TiSi2O6 in C2/c, V_Ti center; r2SCAN with HSE06 band edges (remark: further charges may be stable); (+/-) transition level above the valence band 1.33 eV; (+/-) transition level below the conduction band 3.88 eV; (-/2-) double acceptor level above the valence band 3.61 eV; (-/2-) double acceptor level below the conduction band 1.61 eV
Co3Ru in P6_3/mmc; r²SCAN; net magnetic moment μ 1.63 μB/atom
ZnAu2F8 in P4/mcc; r²SCAN; effective mass of electrons 1.40 m_0
Zn2MoO4(TeO3) in P2_1, on the r2SCAN structure; TASK; calculated band gap 4.14 eV
Ru2TiAl in P4/mmm; r²SCAN (remark: metallic, and in good metals electrons carry most of the heat); B/G 2.17; v_l 6.62 km s⁻¹; transverse sound velocity 3.54 km s⁻¹; mean sound speed 3.95 km s⁻¹; Debye temperature 490 K; κ_ph,min 1.3 W/(m·K)
BaIn2Te2S2 in Cccm, at 300 K; r2SCAN+rVV10; median free path of the heat carriers 23 nm; median group speed of heat-conducting phonon modes 1.6 km s⁻¹; median lifetime of heat-carrying phonons 14 ps
Ag2HgGeTe3S in Cm; HSE06 + spin-orbit coupling; lowest principal conductivity over scattering time at 300 K without doping 2.4e-06 ×10¹⁸ per Ω m s; lowest principal conductivity over scattering time at 600 K without doping 0.0038 ×10¹⁸ per Ω m s; lowest principal conductivity over scattering time at 900 K without doping 0.068 ×10¹⁸ per Ω m s
TiTaN in P3m1; GGA-PBEsol; ρ_calc 10.67 g/cm^3; energy above the convex hull of competing phases 55 meV/atom; density of states at the Fermi level 0.26 per eV per atom
Sc3ON2 in Immm; r²SCAN; second-order elastic constant C44 154 GPa; second-order elastic constant C55 157 GPa; second-order elastic constant C66 158 GPa
PrRuSi in P4/nmm; r²SCAN; bulk modulus K 79 GPa
KLiAgAsS4 in I-4; r2SCAN+rVV10; ρ_calc 3.30 g/cm^3; energy above the convex hull of competing phases 0 meV/atom; crystal binding energy relative to isolated atoms 3.37 eV/atom
SrNiPuS3 in Cmcm; r²SCAN; E_f -1.79 eV/atom
glassy lanthanum zirconium oxide (Zr/(La+Zr) = 0.34); r2SCAN+rVV10 (remark: a learned potential made the glass); density d 5.99 g/cm^3
NiCuZn in C2/c; r²SCAN; shear modulus of elasticity 58.9 GPa; E 158 GPa; Poisson ratio 0.34; ρ_calc 8.96 g/cm^3; bulk modulus of elasticity 165 GPa; A_U 2.0
HfRh3Zn2 in P-3m1; r²SCAN; CIELAB lightness L* 76; colour parameter a* 1; colour coordinate b* 2; colour coordinate C* (CIELAB) 2
Sc2Cl3 in C2/m; r2SCAN+rVV10; mean Bader atomic volume of scandium 15.3 Å3; mean Bader atomic volume of chlorine 29.3 Å3
MgInGaF6 in P312, (2-1-14)-oriented surface, outermost layer MgInGaF6, subsurface MgInGaF6, from the bulk band edges; r²SCAN; surface ionization potential 6.73 eV
Mn5Fe4O12 in P-1; r2SCAN+U; average QTAIM charge of Mn 1.64 e; average QTAIM charge of Fe 1.89 e; average QTAIM charge of O -1.31 e
C22H16Cl2CuN8O8 in P-1; r2SCAN+rVV10; number of 2p electrons per nitrogen atom in filled states 3.3; barycentre of the filled part of the N 2p band referenced to the valence band edge E_v -5.21 eV; number of 1s electrons per hydrogen atom in filled states 0.7; barycentre of the filled part of the H 1s band referenced to the valence band edge E_v -6.17 eV; number of 3p electrons per chlorine atom in filled states 1.4; barycentre of the filled part of the Cl 3p band referenced to the valence band edge E_v -8.04 eV
Ba6IrPd2Au in R3; r²SCAN; free-carrier plasma frequency 2.03 eV; RMS Fermi velocity 3.37 ×10⁵ m/s; bulk resistivity × electron mean free path 43.5 ×10⁻¹⁶ Ω m²; ω_p,min 1.85 eV; Drude plasma energy (maximum over directions) 2.36 eV; resistivity scaling figure of merit ρλ for the best axis 33.6 ×10⁻¹⁶ Ω m²
glassy Si:H (45 at.% H, 1.650 g/cc); r2SCAN+rVV10 (remark: a learned potential made the glass); ion-clamped dielectric constant 6.84; static dielectric constant ε_0 7.97
C8H10MnN12 in P-1; r2SCAN+rVV10; second-order elastic constant C44 13.8 GPa; second-order elastic constant C55 7.0 GPa; second-order elastic constant C66 7.2 GPa; second-order elastic constant C14 -0.6 GPa; second-order elastic constant C15 0.7 GPa; second-order elastic constant C16 -1.2 GPa
Ga2TeSeS in Cc; r2SCAN+rVV10; shear modulus of elasticity 22.8 GPa; E 55.9 GPa; Poisson ratio 0.23; ρ_calc 4.82 g/cm^3; bulk modulus of elasticity 32.6 GPa; A_U 0.84
TiWSi4 in F222; r²SCAN; shear modulus of elasticity 135 GPa; E 323 GPa